Calculations on Na4VSe4 (P4_2/nmc, #137) with r2SCAN+rVV10 yield a magnetic moment of 1.00 μB/formula unit.
With DFT (PBEsol), we obtain for Ta5Co11 (P4mm, #99) (remark: another spin order may be lower) a magnetic moment of 3.35 μB/formula unit.
Calculations on Sc2CoGa (Fm-3m, #225) with DFT (PBEsol) (remark: not the ground state) yield a magnetic moment of 0.18 μB/formula unit.
Calculations on CaFeON (C2, #5) with r2SCAN meta-GGA yield a magnetic moment of 0.00 μB/formula unit.
With r2SCAN meta-GGA, we obtain for Sc2TiN3 (I4/mmm) a magnetic moment of 0.00 μB/formula unit.
With r2SCAN+U, we obtain for PrCoO3 (Cmcm, #63) (remark: 4f moments left out) a magnetic moment of 0.00 μB/formula unit.
With r2SCAN+rVV10, we obtain for LuZnAsO (R-3m) a magnetic moment of 0.00 μB/formula unit.
Calculations on CoCrO3 (R-3, #148) with r2SCAN meta-GGA (remark: other calculations of this phase find no net moment) yield a magnetic moment of 1.0 μB/formula unit.